Computed values

With PBEsol, we obtain for tetragonal Li2Pt2B (P4/mbm, tetragonal) (wavelength: 633, thickness: 10) a reflectance difference between polarizations at 633 nm of 31 points. With r²SCAN+rVV10, we obtain for triclinic RbW4S8 (P-1, triclinic) (wavelength: 633, thickness: 10) a reflectance difference between polarizations at 633 nm of 9 points. With r2SCAN, we obtain for triclinic HfTa15O35 (P1, triclinic) (wavelength: 633, thickness: 10) a reflectance difference between polarizations at 633 nm of 30 points, a ⟨σ_abs⟩/V over the 400–700 nm band for a small sphere in H₂O of 8.9 μm² per μm³, a ⟨σ_abs⟩/V over the 700–1350 nm band for a small sphere in H₂O of 31.1 μm² per μm³ and an imaginary part of the interband dielectric function averaged over 800–2500 nm of 1.3. Calculations on orthorhombic Li2PtH2 (Immm, orthorhombic) (wavelength: 633, thickness: 10) with r2SCAN yield a reflectance difference between polarizations at 633 nm of 72 points.